First-principles data

Q: What does r2SCAN+rVV10 with HSE06 band edges give for F on the Te site (F$_{Te}$) in monoclinic LaSb$_{3}$Te$_{6}$ [P2$_{1}$/m] (Wyckoff position 2e at (0.6, 0.25, 0.92))?
A: The unpaired electrons (charge +1) is 0.00, the unpaired electrons (charge 0) is 1 and the unpaired electrons (charge -1) is 0.00.

Q: What does r2SCAN+rVV10 with HSE06 band edges give for a Ca-site vacancy (V$_{Ca}$) in trigonal barium calcium telluride (Ba$_{2}$CaTe$_{3}$) [P$\bar{3}$m1]?
A: The unpaired electrons (charge +2) is 0.00, the unpaired electrons (charge -1) is 1 and the unpaired electrons (charge -2) is 0.00.

Task: estimate the r2SCAN+rVV10 with HSE06 band edges result for S on the O site (S$_{O}$) in monoclinic Bi(HSeO$_{3}$)(SeO$_{3}$) [Cc] (on the 4a site, fractional coordinates 0.24, 0.23, 0.13) (remark: further charges may be stable).
Answer: unpaired electrons (charge +2) 0.00, unpaired electrons (charge +1) 1 and unpaired electrons (charge 0) 0.00

Task: estimate the r2SCAN with HSE06 band edges result for a Ca-site vacancy (V$_{Ca}$) in trigonal CaTiTeO$_{6}$ [P312] (remark: further charges may be stable).
Answer: unpaired electrons (charge +2) 2 and unpaired electrons (charge -2) 0.00

Task: estimate the r2SCAN with HSE06 band edges result for Mo on the Sb site (Mo$_{Sb}$) in cubic Ba$_{4}$Sb$_{6}$O$_{19}$ [I23].
Answer: unpaired electrons (charge +1) 0.00 and unpaired electrons (charge 0) 1

Q: What does r2SCAN+rVV10 with HSE06 band edges give for a F-site vacancy (V$_{F}$) in monoclinic C$_{8}$H$_{4}$F$_{3}$N [P2$_{1}$/c] (Wyckoff position 4e at (0.2, 0.61, 0.25)) (remark: further charges may be stable)?
A: The unpaired electrons (charge +1) is 0.00 and the unpaired electrons (charge 0) is 1.

Task: estimate the r2SCAN with HSE06 band edges result for Al on the Sc site (Al$_{Sc}$) in cubic scandium(III) fluoride.
Answer: unpaired electrons (charge +1) 1 and unpaired electrons (charge 0) 0.00

Q: What does r2SCAN with HSE06 band edges give for a Se-site vacancy (V$_{Se}$) in monoclinic Cu$_{2}$CdSiSe$_{3}$S [Cm] (on the 2a site, fractional coordinates 0.64, 0, 0.22)?
A: The unpaired electrons (charge +2) is 0.00, the unpaired electrons (charge 0) is 0.00 and the unpaired electrons (charge -1) is 1.

Task: estimate the r2SCAN with HSE06 band edges result for F on the O site (F$_{O}$) in cubic barium zirconium titanium oxide (Ba$_{2}$ZrTiO$_{6}$) [Fm$\bar{3}$m] (remark: further charges may be stable).
Answer: unpaired electrons (charge +1) 0.00 and unpaired electrons (charge 0) 1